Computed values

Compound, Space group, Theory, T_CW [K]
cubic Na₆MnF₈, Fm3̄m, r2SCAN+U, -1.1
Cu2(PO4)(OH), P21/c, r2SCAN+U, -48
trigonal BaSnRuO₆, P3̄1c, r²SCAN, -65
K3AgMnCl6, R-3c, r2SCAN+U+rVV10, -2.3